{"formula": "Au3 Cu1 Ga1", "sg": "No. 2", "xc": "r2SCAN meta-GGA", "energy above the convex hull [meV per atom]": 36, "E_coh [eV/atom]": 3.48, "density of states at the Fermi energy [per eV per atom]": 0.29, "Sommerfeld parameter γ from the bare DOS at E_F [mJ/(mol K²)]": 3.40, "mass density [g/cm3]": 15.15, "ΔE_f with SOC [eV/atom]": -0.090}
{"formula": "CaPtIn2", "sg": "Cmcm", "xc": "r2SCAN meta-GGA", "entropy of lattice vibrations at 50 K [J/(mol K)]": 24.0, "entropy of lattice vibrations at 100 K [J/(mol K)]": 67.2, "entropy of lattice vibrations at 200 K [J/(mol K)]": 127.6, "entropy of lattice vibrations at 298 K [J/(mol K)]": 165.6, "entropy of lattice vibrations at 600 K [J/(mol K)]": 234.4, "entropy of lattice vibrations at 1000 K [J/(mol K)]": 284.8}
{"formula": "Ge2 Mn13", "sg": "No. 2", "xc": "r2SCAN meta-GGA", "energy above the convex hull [meV per atom]": 51, "E_coh [eV/atom]": 3.35, "density of states at the Fermi energy [per eV per atom]": 0.52, "Sommerfeld parameter γ from the bare DOS at E_F [mJ/(mol K²)]": 18.6, "mass density [g/cm3]": 6.43}
{"formula": "Fe3 Ni2", "sg": "No. 123", "xc": "a learned potential, harmonic, on a structure that the potential relaxed and DFT didn't", "upper-to-lower edge frequency ratio of the lowest phonon band gap (machine-learning potential, 1 if no gap)": 1, "zero-point energy from a machine-learned potential [meV per atom]": 38.0, "vibrational contribution to the entropy at T = 298 K (ML potential) [J/(mol K)]": 139.0}
{"formula": "Cd1 In2 O6 Si1", "sg": "No. 148", "xc": "r2SCAN meta-GGA", "lowest zone-centre optic mode frequency (negative when imaginary) [cm⁻¹]": 102.4, "average linear thermal expansion coefficient at 300 K [ppm/°C]": 4.351, "macroscopic Grüneisen parameter at 300 K": 0.789, "heat capacity at 300 K under constant pressure [J/(mol K)]": 187.6, "third-law entropy at 298.15 K [J/(mol K)]": 190.4}
{"formula": "Ir1 Mn1 Rh6", "sg": "No. 123", "xc": "r2SCAN meta-GGA", "energy above the convex hull [meV per atom]": 10, "E_coh [eV/atom]": 5.50, "density of states at the Fermi energy [per eV per atom]": 0.96, "Sommerfeld parameter γ from the bare DOS at E_F [mJ/(mol K²)]": 18.08, "mass density [g/cm3]": 13.01, "ΔE_f with SOC [eV/atom]": -0.127}
{"formula": "Hf1 P1 Sc1 Te1", "sg": "No. 160", "xc": "r2SCAN meta-GGA", "energy above the convex hull [meV per atom]": 100, "E_coh [eV/atom]": 5.34, "density of states at the Fermi energy [per eV per atom]": 0.13, "Sommerfeld parameter γ from the bare DOS at E_F [mJ/(mol K²)]": 1.24, "mass density [g/cm3]": 7.44, "ΔE_f with SOC [eV/atom]": -1.327}
{"formula": "Fe1 Ir3 Rh1", "sg": "No. 2", "xc": "r2SCAN meta-GGA", "energy above the convex hull [meV per atom]": 63, "E_coh [eV/atom]": 6.34, "density of states at the Fermi energy [per eV per atom]": 0.87, "Sommerfeld parameter γ from the bare DOS at E_F [mJ/(mol K²)]": 10.30, "mass density [g/cm3]": 17.7, "ΔE_f with SOC [eV/atom]": -0.049}
{"formula": "Ba6 In1 Zn5", "sg": "No. 65", "xc": "r2SCAN meta-GGA", "energy above the convex hull [meV per atom]": 44, "E_coh [eV/atom]": 2.05, "density of states at the Fermi energy [per eV per atom]": 0.67, "Sommerfeld parameter γ from the bare DOS at E_F [mJ/(mol K²)]": 19.0, "mass density [g/cm3]": 5.03}
{"formula": "thiospinel CuTi2S4", "sg": "No. 227", "xc": "r2SCAN meta-GGA", "isochoric heat capacity C_V at T = 50 K [J/(mol K)]": 30.8, "isochoric heat capacity C_V at T = 100 K [J/(mol K)]": 84.0, "isochoric heat capacity C_V at T = 200 K [J/(mol K)]": 137.9, "isochoric heat capacity C_V at T = 298 K [J/(mol K)]": 156.1, "isochoric heat capacity C_V at T = 600 K [J/(mol K)]": 169.4, "isochoric heat capacity C_V at T = 1000 K [J/(mol K)]": 172.9}
{"formula": "Y2Rh3In", "sg": "P-3m1", "xc": "r2SCAN meta-GGA", "energy above the convex hull [meV per atom]": 14, "E_coh [eV/atom]": 5.31, "density of states at the Fermi energy [per eV per atom]": 0.33, "Sommerfeld parameter γ from the bare DOS at E_F [mJ/(mol K²)]": 4.62, "mass density [g/cm3]": 8.94}
{"formula": "Ag1 In1 Mg2 Se4", "sg": "No. 121", "xc": "r²SCAN+rVV10", "entropy of lattice vibrations at 50 K [J/(mol K)]": 54.4, "entropy of lattice vibrations at 100 K [J/(mol K)]": 124.8, "entropy of lattice vibrations at 200 K [J/(mol K)]": 232.0, "entropy of lattice vibrations at 298 K [J/(mol K)]": 304.8, "entropy of lattice vibrations at 600 K [J/(mol K)]": 440.0, "entropy of lattice vibrations at 1000 K [J/(mol K)]": 540.8}
{"formula": "Ca2Rh5ZnP2", "sg": "P4/mbm", "xc": "r2SCAN meta-GGA", "energy above the convex hull [meV per atom]": 3, "E_coh [eV/atom]": 4.79, "density of states at the Fermi energy [per eV per atom]": 0.26, "Sommerfeld parameter γ from the bare DOS at E_F [mJ/(mol K²)]": 6.1, "mass density [g/cm3]": 7.70}
{"formula": "CaCu3Al5", "sg": "Cmcm", "xc": "r2SCAN meta-GGA", "energy above the convex hull [meV per atom]": 75, "E_coh [eV/atom]": 3.78, "density of states at the Fermi energy [per eV per atom]": 0.30, "Sommerfeld parameter γ from the bare DOS at E_F [mJ/(mol K²)]": 6.39, "mass density [g/cm3]": 3.93}
{"formula": "Pt3 Y3 Zn1", "sg": "No. 63", "xc": "r2SCAN meta-GGA", "energy above the convex hull [meV per atom]": 50, "E_coh [eV/atom]": 5.58, "density of states at the Fermi energy [per eV per atom]": 0.61, "Sommerfeld parameter γ from the bare DOS at E_F [mJ/(mol K²)]": 10.01, "mass density [g/cm3]": 10.27, "ΔE_f with SOC [eV/atom]": -1.149}
{"formula": "O4 V1 Y1", "sg": "No. 141", "experiment": "heat capacity = 115 J/(mol K) (zircon, 298 K)", "xc": "r2SCAN meta-GGA", "isochoric heat capacity C_V at T = 50 K [J/(mol K)]": 15.0, "isochoric heat capacity C_V at T = 100 K [J/(mol K)]": 48.6, "isochoric heat capacity C_V at T = 200 K [J/(mol K)]": 90.0, "isochoric heat capacity C_V at T = 298 K [J/(mol K)]": 110.4, "isochoric heat capacity C_V at T = 600 K [J/(mol K)]": 135.6, "isochoric heat capacity C_V at T = 1000 K [J/(mol K)]": 144.0}